PBEsol+DMFT predicts that monoclinic CoNiAgSb4 [C2/m] has a largest lasting moment of a d shell in the paramagnet of 0.176 μB, a largest instantaneous moment of a d shell of 1.354 μB and a mass enhancement of the quasiparticles of 1.201.

r²SCAN+rVV10 predicts that orthorhombic LaFeC [Fmmm] has a shear modulus of 26.8 GPa, a Young's modulus of 71.4 GPa, a Poisson ratio of 0.33, a density of 6.82 g/cm³, a hydrostatic bulk modulus of 64.2 GPa and a universal anisotropy index of 19.

DFT (r2SCAN) predicts that Sc3IrGa3Si2 [P-62m] has an interband ε2 (3 eV) of 21 and an interband ε2 (5 eV) of 11.

DFT (r2SCAN) predicts that the (110) surface of wurtzite-stannite Cu2CdGeS4 [Pmn21] has a surface energy of 0.33 J/m².

DD-RSH-CAM gives a vacancy on the S sublattice in monoclinic TlSbP2S6 [P21] (2a (0.09, 0.7, 0.23)) (remark: further charges may be stable) a transition level above valence band (+2/0) of 0.82 eV, a transition level below conduction band (+2/0) of 2.10 eV, a transition level above valence band (0/-2) of 2.35 eV and a transition level below conduction band (0/-2) of 0.57 eV.

r²SCAN+rVV10 gives PtNiCuAl3 [P3m1] (+2.4% uniaxial strain along [1-100], other dimensions held) a calculated band gap of 0.00 eV.

r²SCAN+rVV10 predicts that triclinic MgIn4Bi3 [P-1] has a formation energy of -0.02 eV per atom.

r²SCAN+rVV10 gives monoclinic Ru2InSb5 [P21] a density of 8.07 g/cm³, an energy above competing phases of 75 meV/atom, a cohesive energy of 3.95 eV/atom and a states at Fermi level of 0.13 per eV per atom.